First-principles data

1. Cs2PtCl6 (cesium hexachloroplatinate(IV)) (Fm-3m, No. 225): PBE unit-cell volume 1182 Å³, number of formula units Z 4
2. RbCu2As4 (P42/mmc): r2SCAN+rVV10 volume of the conventional unit cell (14 atoms) 318.5 Å³
3. SnNiSbF7 (Cmcm): PBE+U unit cell volume (40 atoms) 595.2 Å³
4. TiRuAs (titanium ruthenium arsenide) (P31m, No. 157): r2SCAN+rVV10 conventional cell volume 133.5 Å³, number of formula units Z 3
5. CaCdAsBr (P-6m2, No. 187): PBE volume of the unit cell (Z = 1) 128.2 Å³
6. hcp palladium (P63/mmc, No. 194): LDA conventional cell volume (2 atoms) 28.54 Å³
7. NbPdPt intermetallic (I4mm, No. 107): PET-OMat-S (machine-learned potential) cell volume V 98.32 Å³, number of formula units Z 2
8. FeInF6 (iron indium fluoride) (R-3, No. 148): r2SCAN+U unit cell volume (hexagonal axes) 326.2 Å³, number of formula units Z 3
9. BaAu2O2 (barium gold oxide) (I41/amd, No. 141): r2SCAN volume of the unit cell 383.2 Å³, number of formula units Z 4, volume per atom 19.16 Å³
10. Ca3RuAg intermetallic (Im-3, No. 204): r2SCAN volume of the conventional unit cell (Z = 8) 1180 Å³
11. C38-type manganese aluminum germanide: PBEsol volume of the unit cell (6 atoms) 86.28 Å³
12. Cs4Ca4AsPSb2 (Aem2): PBEsol volume of the unit cell 1843 Å³, number of atoms in the cell 48
13. ZnCd3O4 (P-43m): SevenNet-0 (machine-learned potential) cell volume 126.2 Å³, number of formula units Z 1
14. Zr4GaSiC2 (P-6m2, No. 187): SevenNet-l3i5 (machine-learned potential) cell volume (Z = 1) 133.9 Å³
15. CsLiI2 (P4/nmm): PBEsol volume of the conventional unit cell 320.0 Å³, number of formula units Z 2
16. rock-salt lead monotelluride (Fm-3m, No. 225): PBE0 unit cell volume (8 atoms) 276.6 Å³, volume per atom 34.57 Å³
17. Co5Al intermetallic (Cmmm, No. 65): EAM (force field) conventional cell volume 143.5 Å³, number of formula units Z 2
18. Pd5Ni intermetallic (P-3m1, No. 164): PET-OMat-S (machine-learned potential) cell volume (Z = 1) 87.92 Å³
19. Sn3O2Br2 (Cmcm, No. 63): r2SCAN+rVV10 unit cell volume 681.8 Å³, number of atoms in the cell 28
20. V4AlSe8 (vanadium aluminum selenide) (F-43m, No. 216): PET-OMat-S (machine-learned potential) unit cell volume 1068 Å³, number of atoms in the cell 52
21. full-Heusler Ru2VGa: r2SCAN+rVV10 volume of the unit cell (16 atoms) 211.5 Å³
22. CH4N2S (P21/c): r2SCAN+D4 volume of the conventional unit cell 370.4 Å³, number of atoms in the cell 32, volume per atom 11.57 Å³
23. In6ClBr5 (C2/m, No. 12): PBEsol unit-cell volume 687.3 Å³, number of formula units Z 2
24. scrutinyite (plumbic oxide): optB88-vdW (remark: doubtful: it relaxed to a cell whose proportions differ from the given one's by over 8%) cell volume V 168.5 Å³, number of formula units Z 4
25. Na3VB6O13 (P212121, No. 19): r2SCAN+rVV10 cell volume 946.7 Å³, number of formula units Z 4
26. TiTaRuAl5 (P4/mmm): r2SCAN unit-cell volume 122.1 Å³, number of formula units Z 1
27. Co7Ga3 intermetallic (C2/m, No. 12): r2SCAN (remark: doubtful) unit cell volume 231.2 Å³, number of atoms in the cell 20
28. C9H18Cl4N3O2P3 (P-1, No. 2): r2SCAN+rVV10 unit cell volume (78 atoms) 863.5 Å³
29. Y3Ni2Au2 intermetallic (P-1, No. 2): HSE06 unit cell volume (7 atoms) 147.6 Å³, volume per atom 21.09 Å³
30. CoNi3Al4 intermetallic (P4/mmm, No. 123): PET-OMat-S (machine-learned potential) volume of the unit cell 95.54 Å³, number of formula units Z 1
31. In3AlP4 (indium aluminum phosphide) (Amm2, No. 38): PBEsol conventional cell volume 384.8 Å³, number of formula units Z 2
32. PbSeO3 (R3m): r2SCAN+rVV10 unit cell volume (hexagonal axes) 245.9 Å³, number of atoms in the cell 15